Calculated properties

According to HSE, C on O's site in PtO2N2 [R-3m] (remark: further charges may be stable) has a charge-state transition level (0/−) referenced to the VBM of 2.21 eV and a charge-state transition level (0/−) under the CBM of 1.14 eV.
At the HSE level, Li on Zn's site in ZnTe [F-43m] shows a charge-state transition level (0/−) referenced to the VBM of 0.07 eV and a charge-state transition level (0/−) under the CBM of 2.24 eV. When ZnTe (F-43m) is measured, the defect level above the valence band is 0.06 eV (for Li, acceptor, Zn site, ionization energy) and the defect level above the valence band is 60.5 meV (for Li, acceptor).
At the HSE level, N on Se's site in Ga2GeSe [I-42d] shows a charge-state transition level (0/−) referenced to the VBM of 0.03 eV and a charge-state transition level (0/−) under the CBM of 1.17 eV.
At the DD-RSH-CAM level, Gd on Pd's site in Pd(NO3)2 [P21/c] (remark: 4f levels left out) shows a charge-state transition level (+/0) referenced to the VBM of 3.28 eV, a charge-state transition level (+/0) under the CBM of 2.72 eV, a charge-state transition level (0/−) referenced to the VBM of 4.64 eV and a charge-state transition level (0/−) under the CBM of 1.36 eV.